CaAg2SiS4 (space group I222) by HISS -> unit cell volume (Z = 2) 341.3 Å³, volume per atom 21.33 Å³
MgPt2AuO6 (space group Cmmm) by r2SCAN meta-GGA -> unit-cell volume (20 atoms) 232.6 Å³
BiPtAlSe4 (space group P21/m) by r2SCAN+rVV10 -> volume of the unit cell (Z = 2) 373.8 Å³
HfNb2Al4 (space group I4/mmm) by SevenNet-0 (machine-learned potential) -> cell volume V 248.2 Å³, number of formula units Z 2
HfV5 (space group Cmmm) by PET-OMat-S (machine-learned potential) -> conventional cell volume (12 atoms) 179.2 Å³
Sr7In3N2 (space group Cmmm) by r2SCAN meta-GGA -> cell volume 719.0 Å³, number of atoms in the cell 24
Fe (space group Fm-3m) by rMS-RPBEl (remark: doubtful) -> volume of the unit cell (4 atoms) 48.01 Å³
Cu2AgAsS4 (space group C2) by PET-MAD-S 1.6 (machine-learned potential) -> unit cell volume (16 atoms) 313.4 Å³
Cs2AgYCl6 (space group Fm-3m) by PET-OMat-S (machine-learned potential) -> volume of the conventional unit cell 1277 Å³, number of atoms in the cell 40, volume per atom 31.91 Å³
MgAu2SnSe4 (space group I-4) by HSE06 hybrid DFT -> conventional cell volume 431.6 Å³, number of formula units Z 2
rhombohedral bismuth selenide (space group R-3m) by PBE+D3(BJ) -> conventional cell volume (hexagonal axes, Z = 3) 421.4 Å³
gallium selenide (space group Fm-3m) by optB88-vdW -> unit-cell volume (Z = 4) 174.0 Å³
WReTeSe3 (space group Pmn21) by rVV10 -> volume of the conventional unit cell 271.7 Å³, number of atoms in the cell 12
MoReS4 (space group P-6m2) by rev-vdW-DF2 -> conventional cell volume 105.8 Å³, number of formula units Z 1, volume per atom 17.62 Å³
Ni2Rh2O5 (space group P1) by r2SCAN+U -> unit cell volume (Z = 6) 540.5 Å³
zinc-blende ZnS (space group F-43m) by r2SCAN meta-GGA -> conventional cell volume 156.5 Å³, number of atoms in the cell 8
C24H22FeN4O2 (space group P-1) by r2SCAN+rVV10 -> cell volume V (Z = 1) 472.8 Å³, volume per atom 8.920 Å³
ZrTi3O8 (space group Cm) by DFT (PBEsol) -> unit cell volume (24 atoms) 289.8 Å³, volume per atom 12.07 Å³
Ca4InAuN2 (space group Amm2) by r2SCAN+D4 -> cell volume (16 atoms) 331.7 Å³, volume per atom 20.73 Å³
Al4Sb3P (space group P-43m) by rev-vdW-DF2 -> volume of the unit cell 218.3 Å³, number of formula units Z 1
In5S5Br (space group Pmn21) by r2SCAN meta-GGA -> unit cell volume (Z = 2) 546.9 Å³
Sc4Se3O4 (space group Amm2) by HSE06 hybrid DFT -> unit cell volume 335.8 Å³, number of atoms in the cell 22
CuHgSeI (space group Pna21) by r2SCAN+rVV10 -> cell volume (16 atoms) 441.6 Å³, volume per atom 27.60 Å³
Ba2ZrTaO6 (space group Fm-3m) by r2SCAN meta-GGA -> volume of the conventional unit cell (40 atoms) 572.2 Å³